Computed values

Q: What does r²SCAN give for cubic perovskite rubidium tantalate?
A: The magnetic moment is 0.00 μB per formula unit.

Task: estimate the r2SCAN+rVV10 result for Ca2ZnN2 in I4/mmm.
Answer: magnetic moment 0.00 μB per formula unit

Q: What does r²SCAN give for HfTi5Rh6 in Immm?
A: The magnetic moment is 0.00 μB per formula unit.

Task: estimate the r²SCAN result for Rb2Y2SnS6 in P-31m.
Answer: magnetic moment 0.00 μB per formula unit

Q: What does MVS give for Sc3Ti3FeBiSb in P-6 (remark: another spin order may be lower)?
A: The magnetic moment is 3.00 μB per formula unit.

Q: What does r²SCAN give for CrCoSi in Pnma?
A: The magnetic moment is 0.00 μB per formula unit.

Q: What does r2SCAN+U give for Cs2NaFeF6 in Fm-3m?
A: The magnetic moment is 0.00 μB per formula unit.

Task: estimate the r²SCAN result for CoNi6 in P-6m2.
Answer: magnetic moment 6.14 μB per formula unit

Task: estimate the r2SCAN+U result for Sr2NiMnO6 in P-3m1.
Answer: magnetic moment 0.00 μB per formula unit

Q: What does rev-vdW-DF2 give for VTe3 in P2_1/m?
A: The magnetic moment is 0.49 μB per formula unit.

Q: What does r2SCAN+rVV10 give for Bi2GeS4 in R-3m?
A: The magnetic moment is 0.00 μB per formula unit.

Task: estimate the r²SCAN result for La2ScSi2 in P4/mbm.
Answer: magnetic moment 0.4 μB per formula unit